Computed values

RbZn2HP2O8 [#2], (001) face, top layer H, then O and PO by r²SCAN → γ_surf 0.3 J/m²